antiperovskite Co₃InN by PBEsol+DMFT → Sommerfeld coefficient γ 35.705 mJ/(mol K²)
glassy SiBCH (atomic ratio Si:B:C:H = 8:23:43:26, density 2.093 g/cm³) by r²SCAN+rVV10 (remark: a learned potential made the glass) → vibrational entropy (300 K) 0.787 k_B per atom, energy of zero-point motion 175 meV atom⁻¹
amorphous Si58Al15B14Sr13 oxynitride with 58% N by r²SCAN+rVV10 (remark: a learned potential made the glass) → vibrational entropy (300 K) 1.58 k_B per atom, energy of zero-point motion 104 meV atom⁻¹
tetragonal Nb₁₂MoW₃ (I4/mmm), +1% biaxial (001) strain at constant perpendicular cell length by PBEsol+DMFT → Sommerfeld coefficient γ 47.66 mJ/(mol K²)